First-principles data

formula  symmetry  method  remark  ΔH$_f$ [eV per atom]
rhombohedral Ag$_2$GaAl  R3m, no. 160  r²SCAN  -  0.01
orthorhombic GdPdGe  Pmmn, no. 59  r²SCAN  -  -1.00
Cu13As2  P-1  r²SCAN  -  0.05
LaZr2Ga2  I4/mmm  AM05  doubtful: it includes the strain energy of another functional's geometry  -0.43
NaScTe2  P-3m1  r²SCAN  -  -1.41
orthorhombic HfZrO  Pmn2$_1$, no. 31  r²SCAN  -  -1.92
monoclinic Sr$_2$CeSnO$_6$  P2$_1$/c, no. 14  r²SCAN  -  -2.96
orthorhombic TiTaMo$_2$  Cmcm, no. 63  r²SCAN+SOC  -  -0.10